Sc₂AsTe (R3̄m) | r2SCAN | unit cell volume (hexagonal axes): 275.2 Å³ | number of atoms in the cell: 12 | volume per atom: 22.93 Å³